DFT results

Ba2CuO3 in Immm
functional: PET-OMat-S (machine-learned potential)
conventional cell volume (12 atoms): 211.6 Å³

Na2RhH7 in Cmcm
functional: r²SCAN
conventional cell volume: 393.2 Å³
number of formula units Z: 4